Simulation summary

DFT-r2SCAN run on monoclinic SnPd8P2 (C2/m) finished: resistivity times mean free path along worst axis = 19.3 ×10⁻¹⁶ Ω m²
DFT-r2SCAN run on Mg4Pd2Ag (R-3m) finished: resistivity times mean free path along worst axis = 12.0 ×10⁻¹⁶ Ω m²
DFT-r2SCAN run on TiV2Pt9 (P4/mmm) finished: resistivity times mean free path along worst axis = 21.8 ×10⁻¹⁶ Ω m², spin polarisation of current = 9 %
r²SCAN+rVV10 run on orthorhombic Pt2Sr2Sb (Immm) finished: resistivity times mean free path along worst axis = 265 ×10⁻¹⁶ Ω m²
DFT-r2SCAN run on monoclinic GaRuFeMn (Cm) finished: resistivity times mean free path along worst axis = 82.9 ×10⁻¹⁶ Ω m²
DFT-r2SCAN run on monoclinic IrLaCaGe2 (C2/m) finished: resistivity times mean free path along worst axis = 64.0 ×10⁻¹⁶ Ω m²
DFT-r2SCAN run on tetragonal Cu2Sc (I4/mmm) finished: resistivity times mean free path along worst axis = 16.0 ×10⁻¹⁶ Ω m²
DFT-r2SCAN run on orthorhombic In2Eu3O7 (Cmc2_1) finished: resistivity times mean free path along worst axis = 204 ×10⁻¹⁶ Ω m², spin polarisation of current = 100 %
DFT-r2SCAN run on YZrNbN3 (P21/m) finished: resistivity times mean free path along worst axis = 54.8 ×10⁻¹⁶ Ω m²
DFT-r2SCAN run on hexagonal Ga6Au3Sr2 (P-62m) finished: resistivity times mean free path along worst axis = 27.7 ×10⁻¹⁶ Ω m²
DFT-r2SCAN run on tetragonal InAu4Ag4 (I4/mmm) finished: resistivity times mean free path along worst axis = 11.8 ×10⁻¹⁶ Ω m²
DFT-r2SCAN run on SrCo2Si2 (Cmcm) finished: resistivity times mean free path along worst axis = 595 ×10⁻¹⁶ Ω m²
DFT-r2SCAN run on orthorhombic AlPt9Y2 (Cmmm) finished: resistivity times mean free path along worst axis = 16.9 ×10⁻¹⁶ Ω m²
DFT-r2SCAN run on Sr3Ga4 (Cmcm) finished: resistivity times mean free path along worst axis = 70.0 ×10⁻¹⁶ Ω m²
DFT-r2SCAN run on orthorhombic Al11Zr4Sc9 (Cmmm) finished: resistivity times mean free path along worst axis = 44.4 ×10⁻¹⁶ Ω m², spin polarisation of current = 6 %
DFT-r2SCAN run on trigonal Ti2ScAg2S6 (P-31m) finished: resistivity times mean free path along worst axis = 328 ×10⁻¹⁶ Ω m²
DFT-r2SCAN run on YPd7Te2 (I4/mmm) finished: resistivity times mean free path along worst axis = 27.7 ×10⁻¹⁶ Ω m²
DFT-r2SCAN run on La3Mg11 (Immm) finished: resistivity times mean free path along worst axis = 38.0 ×10⁻¹⁶ Ω m², spin polarisation of current = 21 %
DFT-r2SCAN run on YMg6Hf (Cmmm) finished: resistivity times mean free path along worst axis = 25.1 ×10⁻¹⁶ Ω m²
DFT-r2SCAN run on Y2CoPt (Pmc21) finished: resistivity times mean free path along worst axis = 67.1 ×10⁻¹⁶ Ω m²
DFT-r2SCAN run on Cr7Mn (R-3m) finished: resistivity times mean free path along worst axis = 27.0 ×10⁻¹⁶ Ω m²
DFT-r2SCAN run on orthorhombic Co3MnTi2 (Cmmm) finished: resistivity times mean free path along worst axis = 22.0 ×10⁻¹⁶ Ω m², spin polarisation of current = 71 %
r²SCAN+rVV10 run on rhombohedral IrCs4H6 (R-3c) finished: resistivity times mean free path along worst axis = 58.5 ×10⁻¹⁶ Ω m²
DFT-r2SCAN run on rhombohedral Mg2Sr2Ba3 (R-3m) finished: resistivity times mean free path along worst axis = 52.8 ×10⁻¹⁶ Ω m²